First-principles data

formula & symmetry & system & theory & remark & result & experimental value \\
\hline
tetragonal Nb$_4$Rh$_5$As$_5$ & I$\bar{4}$, tetragonal & - & r2SCAN shifted to the HSE06 gap & - & theoretical onset energy in excess of the band gap E$_g$ 0.40 eV; direct absorption onset at α = 10 μm⁻¹ 2.15 eV; absorption coefficient at 589 nm from direct transitions 8.0 per μm; ideal solar conversion efficiency of a 0.5 micron thick PV cell without phonon-assisted absorption 19.5 % & - \\
monoclinic BaCoPuO$_5$ & C2/c, monoclinic & - & r2SCAN+U & - & hole effective density of states (Nv) at 300 K 5.2e+20 per cm³; splitting between the top valence band and the next same-spin band 0.00 eV; energy distance to the opposite-spin VBM 0.26 eV & - \\
cubic HfSi & Fm$\bar{3}$m, cubic & - & PET-OMAD-S (machine-learned potential) & - & heat of formation -0.62 eV/atom & HfSi (Pnma): formation enthalpy -142.26 kJ/mol \\
trigonal Ti$_8$Al$_4$CO$_3$ & P$\bar{3}$m1, trigonal & (0001) face, top layer Ti, then C & r2SCAN meta-GGA & - & work function φ 4.69 eV & - \\
cubic HoB$_{12}$ & Fm$\bar{3}$m, cubic & - & r2SCAN meta-GGA & - & mean Bader basin volume V$_{Bader}$ of Ho 12.9 Å³; mean Bader basin volume V$_{Bader}$ of B 7.6 Å³ & - \\
monoclinic C$_{10}$H$_6$Tl$_2$F$_4$N$_4$ & C2/m, monoclinic & at 2 gigapascals & r2SCAN+D3(BJ) & - & lattice constant a 9.799 angstrom; unit cell dimension b 8.771 angstrom; lattice constant c 6.654 angstrom; theoretical density 3.874 g/cm3; mean nearest-neighbor separation 1.375 angstrom; shortest N nearest-neighbour distance 1.327 angstrom & - \\
Cu2AlBSe4 & I-4 & -1.5% uniaxial strain along [001] & HSEsol & without LO-TO splitting & highest optical phonon frequency at Γ 585 1/cm & - \\
CaScRh & P4/nmm & - & r2SCAN meta-GGA & - & bulk elastic modulus 57 GPa & - \\
Ga3Ti on amorphous Al2O3 & - & - & r2SCAN meta-GGA & a learned potential made the glass; this method failed a lab check: effective work function on HfO₂ & WF_eff 4.104 eV & - \\
monoclinic LiTa$_3$O$_8$ & C2/c, monoclinic & nitrogen-on-oxygen substitution (N$_{O}$), 8f position, fractional coordinates 0.12, 0.32, 0.08, synthesis conditions most favouring the defect & r2SCAN with HSE06 band edges & - & defect formation energy at the valence band maximum (q = +3) -3.20 eV; defect formation energy at the valence band maximum (q = +2) -1.79 eV; defect formation energy at the valence band maximum (q = 0) 2.65 eV; defect formation energy at the valence band maximum (q = -1) 4.71 eV & - \\
amorphous gallium-oxygen (40 at.% Ga and 60 at.% O) & - & platinum-on-gallium substitution (Pt$_{Ga}$) & HSE06 hybrid DFT & this method missed its lab check; a learned potential made the glass; only 3 of 6 sites gave a value & SD of vertical charge transition level from E$_{VBM}$ across defect sites (q: +1 → 0) 0.57 eV & - \\
hexagonal VRu$_3$ & P6$_3$/mmc, hexagonal & - & DFT-LDA & - & DOS near E$_F$ (about ±0.2 eV) 1.335 states/eV per atom & - \\
tetragonal Pt$_4$GaSb & P4/mmm, tetragonal & - & r2SCAN meta-GGA & - & 450 nm reflectance 55 %; 550 nm reflectance 60 %; 633 nm reflectance 61 %; 650 nm reflectance 61 % & - \\
triclinic C$_6$H$_{10}$Ag$_2$I$_2$N$_2$S$_2$ & P$\bar{1}$, triclinic & - & r2SCAN+rVV10 & - & E$_{hull}$ 181 meV per atom; atomisation energy per atom 4.05 eV/atom; theoretical density 3.36 g/cm3; ΔH$_f$ (incl. SOC) -0.110 eV/atom & - \\
trigonal Ba$_2$PtIn$_6$ & P$\bar{3}$m1, trigonal & - & r2SCAN meta-GGA & - & interband imaginary permittivity ε″ at 0.5 eV 95; interband imaginary permittivity ε″ at 0.75 eV 56; interband imaginary permittivity ε″ at 1 eV 49; interband imaginary permittivity ε″ at 1.25 eV 29; interband imaginary permittivity ε″ at 1.5 eV 27; interband imaginary permittivity ε″ at 2 eV 19 & - \\
rhombohedral Ca$_3$MgTe$_4$ & R$\bar{3}$m, rhombohedral & - & an estimate of Ce³⁺'s light (r2SCAN+U ΔSCF and a learned potential's force constants) & - & Ce(III) luminescence Stokes shift (est.) 0.11 eV; estimated FWHM of each of the two Ce³⁺ emission bands at 300 K 126 meV & - \\